Crystal & Space group & System & Theory & Remark & Result \\
\hline
USn$_2$Se$_4$ & Pbam & - & r2SCAN+rVV10 & - & Sn–Se nearest-neighbor distance 2.74 angstrom; U–Se nearest-neighbor distance 2.82 angstrom \\
YB$_4$ & P4/mbm & - & r2SCAN + SOC & The undoped crystal's own electrons and holes change the coefficient by 10 μV/K or more up to 10²¹ per cm³ at 300 K, up to 10²¹ at 600 K and up to 10²¹ at 900 K, and the second set's often at heavier doping and lower temperature too. Those values hang on the overlap, and on giving electrons and holes the same relaxation time. r2SCAN can close a real gap. HSE06 gives these bands no gap & Seebeck coefficient at zero doping and 300 K with 1/τ(E) ∝ DOS(E) 2 uV/K; Seebeck coefficient at zero doping and 600 K with 1/τ(E) ∝ DOS(E) -2 uV/K; Seebeck coefficient at zero doping and 900 K with 1/τ(E) ∝ DOS(E) -5 uV/K \\
Fr2NaEuF6 & Fm-3m & - & r²SCAN & - & net magnetic moment μ 0.60 μB/atom \\
ordered Cd$_{0.75}$Zn$_{0.25}$Te & P-43m & - & r²SCAN & - & Kurtz–Perry effective second-harmonic generation coefficient d$_{KP}$ 54.6 pm/V; maximum SHG coefficient d for parallel pump and harmonic polarizations 74.6 pm/V; refractive index n 2.755; Miller's ratio 0.191 pm/V \\
TiAl3-type VPt$_3$ & - & - & r²SCAN & - & ε$_2$^inter(0.5 eV) 95; ε$_2$^inter(0.75 eV) 62; ε$_2$^inter(1 eV) 57; ε$_2$^inter(1.25 eV) 51; ε$_2$^inter(1.5 eV) 38; ε$_2$^inter(2 eV) 34 \\
Ti$_4$TaCrSi$_4$ & P3m1 & - & r²SCAN & - & net magnetic moment μ 0.35 μB/atom \\
ordered Mg$_{0.2}$Cd$_{0.4}$Zn$_{0.4}$Se & Imm2 & - & PBEsol & doubtful & total (electronic + ionic) dielectric constant 10.1 \\
non-crystalline Si$_{0.72}$Y$_{0.28}$O$_{0.674}$N$_{0.791}$ & - & - & r²SCAN & a learned potential made the glass & total dielectric constant (electronic + ionic) 11.606 \\
Rb$_2$Na$_2$CeS$_4$ & C2/m & - & r2SCAN + SOC & - & energy separation of the spin-split valence bands 0.00 meV; valence-band spin-splitting strength α$_v$ 0.00 eV Å; spin splitting of the conduction band 0.00 meV; SOC-induced spin-splitting parameter α (conduction band) 0.00 eV Å \\
Mg$_2$TeO$_5$ & C2/c & - & HSE06 & - & calculated largest spacing between adjacent energy levels near the Fermi level 4.535 eV; calculated highest occupied to lowest unoccupied eigenvalue gap 4.535 eV \\
Nb$_6$RhAu & Pm-3 & Nb-site vanadium, site fraction 1/24 & r²SCAN & - & density of states within about 0.4 eV of the Fermi energy 0.977 states/eV per atom \\
TiHfZrTaSe$_8$ & Cm & - & optB88-vdW & - & density of states within about 0.4 eV of the Fermi energy 0.385 states/eV per atom \\
stannite Cu2ZnGeS4 & I-42m & - & r²SCAN & - & absolute value of eQV_zz/h at the zinc nucleus 6.42 MHz; highest NQR transition frequency for Zn 1.93 MHz; electric field gradient (EFG) V$_{zz}$ at germanium nuclei 0.53 ×10²¹ V/m²; asymmetry parameter of the electric field gradient at Ge 0.00; absolute value of eQV_zz/h at the germanium nucleus 2.50 MHz; highest NQR transition frequency for Ge 0.417 MHz \\
Ti$_2$Al & Cmcm & - & r²SCAN & - & G 68.6 GPa; elastic modulus (E) 170 GPa; Poisson's ratio 0.24; density ρ 4.08 g/cc; bulk modulus −V(∂P/∂V) 109 GPa; elastic anisotropy (universal index) 0.22 \\
SrMgNiH$_4$ & P2$_1$3 & V$_{Sr}$ defect & r2SCAN with HSE06 band edges & - & transition level ε(-2/-1) measured from the VBM 1.15 eV; transition level ε(-2/-1) measured down from the CBM 1.65 eV \\
Y2TeS2 & P-3m1 & - & r2SCAN + SOC & - & energy separation of the spin-split valence bands 0.00 meV; valence-band spin-splitting strength α$_v$ 0.00 eV Å; spin splitting of the conduction band 0.00 meV; SOC-induced spin-splitting parameter α (conduction band) 0.00 eV Å \\
Sc$_4$IrZn$_2$Ga & R-3m & - & r²SCAN & - & average net Bader charge per Sc atom 1.50 e; average net Bader charge per Ir atom -2.56 e; average net Bader charge per Zn atom -0.94 e; average net Bader charge per Ga atom -1.57 e \\
Zn (0001)/1L MoTe$_2$ junction & - & - & r2SCAN+rVV10 & - & ideal work of separation (unrelaxed) 0.486 J/m2; out-of-plane spacing between the 2D layer and the electrode 3.323 angstrom; contact work function 4.246 eV; ΔE$_{vac}$ on adding the sheet -0.072 eV \\
Zn2Ge3O8 & C2/m & - & r²SCAN & - & elastic constant C$_{11}$ 246 GPa; elastic constant C$_{12}$ 74.2 GPa; elastic constant C$_{13}$ 114 GPa; elastic constant C$_{22}$ 381 GPa; elastic constant C$_{23}$ 125 GPa; elastic constant C$_{33}$ 329 GPa \\
PbTcO$_4$Br & C2/m & - & r2SCAN+rVV10 & - & electric field gradient (EFG) V$_{zz}$ at lead nuclei 17.4 ×10²¹ V/m²; asymmetry parameter of the electric field gradient at Pb 0.96; electric field gradient (EFG) V$_{zz}$ at technetium nuclei 2.53 ×10²¹ V/m²; asymmetry parameter of the electric field gradient at Tc 0.83; absolute value of eQV_zz/h at the technetium nucleus 7.90 MHz; highest NQR transition frequency for Tc 1.24 MHz \\
CsTiPo2 & C2/c & - & r2SCAN+rVV10 shifted to the HSE06 gap & - & refractive index in the long-wavelength limit 2.48; electronic contribution to the dielectric constant 6.16; refractive index n (λ = 589 nm) 2.90; zero-frequency electronic birefringence Δn(0) 0.386; optical anisotropy Δn (589 nm) 0.832; lowest photon energy with direct absorption coefficient α$_{dir}$ ≥ 1 μm⁻¹ 1.93 eV \\
ThPo$_2$ & P-3m1 & - & r2SCAN + SOC & - & SOC-corrected r2SCAN band gap 0.85 eV \\
RuPdAs & P4/nmm & - & PBEsol & - & minimum optical phonon frequency ω$_{min}$ at the Γ point (imaginary modes negative) -60.15 cm^-1 \\
hexagonal WS$_2$ (0001) on a tetragonal SmSF (001) substrate & - & - & r2SCAN+rVV10 & - & ideal work of separation (W$_{sep}$) 0.289 J/m2; shortest nearest-neighbour distance across the interface 3.44 angstrom; interface dipole (ID) -0.121 eV \\